Calculated properties

[r²SCAN+rVV10] BiSc₂O₂ (I4/mmm): shear modulus = 38 GPa, Young's modulus (Y) = 101 GPa
[r2SCAN] Nb₄CoNi (I422): shear modulus = 62.9 GPa, Young's modulus (Y) = 171 GPa, Poisson's coefficient ν = 0.36, crystallographic density D_x = 8.75 g/cc, bulk modulus B = 207 GPa, Ranganathan–Ostoja-Starzewski anisotropy index = 0.70